Crystal & Space group & Theory & Bulk over shear modulus & Longitudinal sound speed [km/s] & Transverse sound speed [km/s] & Mean sound speed [km/s] & Debye temperature [K] & Minimum lattice thermal conductivity [W/(m K)] \\
\hline
Sr4Al6MoO16 & I-4m2 & r2SCAN & 2.15 & 6.71 & 3.59 & 4.01 & 476 & 1.2 \\